DFT results

AlB2-type magnesium diboride, at 10 GPa; r2SCAN meta-GGA; bulk resistivity at room temperature: 5 μΩ·cm [measured: MgB2 (AlB2 type, P6/mmm) at ambient pressure: resistivity 8 μΩ cm (273 K)]
ThNiAl (P-62m); r2SCAN meta-GGA; bulk resistivity at room temperature: 51 μΩ·cm